With r²SCAN, we obtain for triclinic V2Ni8Pd (space group P-1) a V 3d PDOS at E_F (states/eV/V atom) of 0.92, a Ni 3d PDOS at E_F (states/eV/Ni atom) of 0.75 and a Pd 4d PDOS at E_F (states/eV/Pd atom) of 0.49.
With r²SCAN, we obtain for tetragonal Y2Ni3IrGa4 (space group P-4m2) an Y 4d PDOS at E_F (states/eV/Y atom) of 0.78, a Ni 3d PDOS at E_F (states/eV/Ni atom) of 0.54, an Ir 5d PDOS at E_F (states/eV/Ir atom) of 0.37, a Ga 4s PDOS at E_F (states/eV/Ga atom) of 0.048 and a Ga 4p PDOS at E_F (states/eV/Ga atom) of 0.45.
With r2SCAN+rVV10, we obtain for monoclinic Tl2PaPuS4 (space group P2/m) a Tl 6s PDOS at E_F (states/eV/Tl atom) of 0.001, a Tl 6p PDOS at E_F (states/eV/Tl atom) of 0.032, a Pa 6d PDOS at E_F (states/eV/Pa atom) of 0.30, a Pa 5f PDOS at E_F (states/eV/Pa atom) of 0.72, a Pu 6d PDOS at E_F (states/eV/Pu atom) of 0.15 and a Pu 5f PDOS at E_F (states/eV/Pu atom) of 0.96.
Calculations on Na3Tl2NbSe6 (space group C2/m) with r2SCAN+rVV10 yield a Tl 6s PDOS at E_F (states/eV/Tl atom) of 0.16, a Tl 6p PDOS at E_F (states/eV/Tl atom) of 0.025, a Nb 4d PDOS at E_F (states/eV/Nb atom) of 0.49 and a Se 4p PDOS at E_F (states/eV/Se atom) of 0.12.